{"formula": "Ag2InGaTe2Se2", "sg": "C2, no. 5", "xc": "r²SCAN+rVV10", "Debye-averaged speed of sound [km s⁻¹]": 1.74, "maximum sound velocity over all directions [km s⁻¹]": 3.65, "minimum sound velocity over all directions [km s⁻¹]": 1.20, "longitudinal acoustic impedance of the polycrystalline aggregate [MRayl]": 20.1, "Cahill minimum thermal conductivity κ_min at room temperature [W/m·K]": 0.38}